First-principles data

crystal & space group & theory & result \\
\hline
Gd2CCl2 & P3m1 & r2SCAN+rVV10 & unit-cell volume (Z = 1) 111.2 Å³; volume per atom 22.25 Å³ \\
KRuO2 & C2/m & r2SCAN+rVV10 & cell volume 99.68 Å³; number of atoms in the cell 8 \\
silver zinc gallium oxide (AgZn$_2$GaO$_4$) & I$\bar{4}$2m & DFT-r2SCAN & cell volume V 201.2 Å³; number of formula units Z 2 \\
Ti$_2$VMo$_2$ intermetallic & R$\bar{3}$m & DFT-r2SCAN & volume of the conventional unit cell (hexagonal axes, Z = 3) 231.2 Å³ \\
diamond cubic Si & Fd$\bar{3}$m & DFT-PBE & cell volume 163.6 Å³; number of atoms in the cell 8; volume per atom 20.44 Å³ \\
lutetium scandium oxide (LuScO$_3$) & R3m & SevenNet-l3i5+D3(BJ) (machine-learned potential) & volume of the conventional unit cell (hexagonal axes, 15 atoms) 195.9 Å³ \\
CaPdAl6 & P4/mmm & MS-PBEl & unit cell volume 156.9 Å³; number of atoms in the cell 8 \\
NaCl-type LaN & - & DFT-r2SCAN & unit cell volume (8 atoms) 149.3 Å³ \\
GdNiAl$_3$ intermetallic & I4mm & DFT-PBEsol & unit cell volume (Z = 2) 176.9 Å³ \\
C$_4$H$_5$N$_9$Zn & P2$_1$/c & r2SCAN+rVV10 & conventional cell volume (Z = 4) 823.8 Å³ \\
CuAuSe2 & C2/m & r2SCAN+rVV10 & volume of the conventional unit cell (8 atoms) 164.7 Å³; volume per atom 20.59 Å³ \\
rock-salt PbSe & - & PET-MAD-S 1.6 (machine-learned potential) & unit cell volume (Z = 4) 236.7 Å³ \\